Calculated properties

formula, symmetry, method, remark, result
Fe3PdNi12, P4/mmm, PBEsol, -, unit cell volume (16 atoms) 173.4 Å³
RbZn4SiSb2, P4/mmm, r²SCAN+rVV10, -, unit cell volume 190.0 Å³; number of atoms in the cell 8
monoclinic AgAuSnS2Te, #9, PET-OMAD-S+D3(BJ) (machine-learned potential), -, unit cell volume 583.0 Å³; number of formula units Z 4; volume per atom 24.29 Å³
hashemite (barium chromate), -, r²SCAN+U, -, unit cell volume 369.6 Å³; number of formula units Z 4; volume per atom 15.40 Å³
SO3, P21/c, rev-vdW-DF2, -, unit cell volume (16 atoms) 209.7 Å³
tetragonal Sr2In5Al3, #115, r2SCAN, -, unit cell volume 263.5 Å³; number of formula units Z 1
hexagonal Lu (lutetium), #194, PBEsol, -, unit cell volume 55.19 Å³; number of atoms in the cell 2
orthorhombic Cu2PbS2Te, #44, r2SCAN, doubtful: it relaxed to a cell whose proportions differ from the given one's by over 8%, unit cell volume 283.6 Å³; number of atoms in the cell 12
CuSnO2, P4mm, rev-vdW-DF2, -, unit cell volume 62.11 Å³; number of atoms in the cell 4
LiNbO2, R3m, r2SCAN, -, unit cell volume (hexagonal axes) 115.4 Å³; number of atoms in the cell 12
Mn4FePtNi4, P4mm, HSE06, -, unit cell volume 132.2 Å³; number of formula units Z 1
monoclinic TaNb5Sb6, #8, LDA, -, unit cell volume (Z = 2) 489.7 Å³
La2CoGa, R3m, PET-OMat-S (machine-learned potential), -, unit cell volume (hexagonal axes) 311.1 Å³; number of atoms in the cell 12
C15 TaV2, #227, revPBE, -, unit cell volume 368.9 Å³; number of atoms in the cell 24
orthorhombic VAsO4, #60, r2SCAN, -, unit cell volume 307.7 Å³; number of atoms in the cell 24
monoclinic In5AlP4As2, #8, r²SCAN+D3(BJ)-ATM, -, unit cell volume (Z = 2) 608.4 Å³; volume per atom 25.35 Å³
Sc3As2S, C2/m, HSE12s, -, unit cell volume 233.4 Å³; number of formula units Z 2
cubic Ti2VW, #225, PBEsol, -, unit cell volume (16 atoms) 244.1 Å³
tetragonal MoW2N3, #139, PBE, -, unit cell volume 124.9 Å³; number of atoms in the cell 12
galena (lead sulfide), #225, "PET-MAD (a learned potential that was trained on r²SCAN), at its own relaxed structure and not DFT's", -, unit cell volume (Z = 4) 214.1 Å³
tetragonal MnCuGa2, #123, PBEsol, -, unit cell volume (Z = 1) 51.71 Å³
trigonal Ti2NiF9, #164, PBEsol, -, unit cell volume 174.4 Å³; number of atoms in the cell 12; volume per atom 14.53 Å³
cubic Ca2PtPd, #225, PET-OMAD-S (machine-learned potential), -, unit cell volume 326.7 Å³; number of formula units Z 4
tetragonal MnPtNi6, #123, PBE, -, unit cell volume 94.83 Å³; number of formula units Z 1
cubic Cs2KCrF6, #225, r2SCAN, -, unit cell volume 726.4 Å³; number of formula units Z 4
hexagonal Co4InTl, #187, PET-OMat-S (machine-learned potential), -, unit cell volume 86.94 Å³; number of atoms in the cell 6
orthorhombic CrRh2, #63, PBEsol, -, unit cell volume (Z = 4) 153.0 Å³
orthorhombic Fe2PtNi, #65, MACE-MPA-0 (machine-learned potential), -, unit cell volume 103.3 Å³; number of atoms in the cell 8
monoclinic Ag2Cr2O7 (silver dichromate), #12, r2SCAN, -, unit cell volume (Z = 2) 316.4 Å³; volume per atom 14.38 Å³
TiMo3BeB, Aem2, r2SCAN, -, unit cell volume 301.7 Å³; number of formula units Z 4
tetragonal PbZrO3 (lead zirconate), #87, r2SCAN, -, unit cell volume (40 atoms) 691.9 Å³
HgZnSe2, R3m, PET-OMat-S (machine-learned potential), -, "unit cell volume (hexagonal axes, 12 atoms) 325.0 Å³"